{"formula": "trigonal Ba3CaO9Re2", "sg": "P-3m1", "xc": "hybrid DFT (HSE06)", "sizes of the largest moments within atomic spheres (Re) [μB]": 0.78, "sizes of the largest moments within atomic spheres (O) [μB]": 0.10}